Computed values

At the HSE level, Be(NH2)2 [#122] shows a calculated Eg^dir of 5.14 eV. According to r²SCAN, SmBiO2S [#156] has a hole effective mass in the heaviest direction of 1.76 m₀, a m*_DOS,h of 1.12 m₀, an energy separation to the next band at the valence band maximum of 0.50 eV and a smallest energy separation to the next band among states near the valence band maximum of 0.39 eV. According to r²SCAN, pyrite iron disulphide [#205] has a D_calc of 5.05 g/cm³, an energy above the lowest-energy combination of other phases of 11 meV atom⁻¹ and an atomisation energy per atom of 4.03 eV/atom. Measurements on FeS2 (Pa-3) find a density of 5 g/cm³ (pyrite, specific gravity) and a cohesive energy of 3.92 eV per atom (pyrite). According to DFT-LDA, MgCdZn2Se4 [#8] has a formation energy from the elements of -0.75 eV/atom.